At the r2SCAN meta-GGA level, YMg9Au3 (#12) shows a formation energy of -0.36 eV per atom.
According to r²SCAN+rVV10, C3H8BrNPd (#14) has a formation energy of -0.19 eV per atom.
According to r2SCAN meta-GGA, La3AgIn2 (#164) has a 5d-projected local density of states at the Fermi level per eV per lanthanum atom of 1.19, a 4f-projected local density of states at the Fermi level per eV per lanthanum atom of 0.085, a 4d-projected local density of states at the Fermi level per eV per silver atom of 0.080, a 5s-projected local density of states at the Fermi level per eV per indium atom of 0.032 and a 5p-projected local density of states at the Fermi level per eV per indium atom of 0.48.
At the r2SCAN meta-GGA level, ScTi2Al3 (Imma) shows an average volume of scandium atoms by Bader partitioning of 12.1 Å3, an average volume of titanium atoms by Bader partitioning of 13.5 Å3 and an average volume of aluminum atoms by Bader partitioning of 21.3 Å3.
According to r2SCAN meta-GGA, SrPt2Ge2 (#129) has a hyperbolic bandwidth of 0.00 eV and an avg. Im ε_inter for λ from 800 to 2500 nm of 36.
According to HSE06+SOC, holes in the valence band of Sr3SeS2 (#71) has a maximum PF/τ at 300 K of 6.3 ×10¹⁰ W/(m K² s), a maximum PF/τ at 600 K of 22 ×10¹⁰ W/(m K² s) and a maximum PF/τ at 900 K of 42 ×10¹⁰ W/(m K² s).
At the r2SCAN meta-GGA level, ReBe22 (#227) shows a σ_abs/V for a small spherical nanoparticle in water at λ = 400–700 nm of 13 μm²/μm³ and a σ_abs/V for a small spherical nanoparticle in water at λ = 700–1350 nm of 5.0 μm²/μm³.
According to r²SCAN+rVV10, BaCa2ZnSe4 (#63) has a principal EFG component V_zz at the Ba site of -1.72 ×10²¹ V/m², a barium electric field gradient (EFG) asymmetry parameter of 0.46, a Ba quadrupolar coupling constant C_Q (absolute value) of 9.84 MHz, a highest ν_NQR(Ba) of 5.09 MHz, a principal EFG component V_zz at the Ca site of 1.29 ×10²¹ V/m² and a calcium electric field gradient (EFG) asymmetry parameter of 0.10.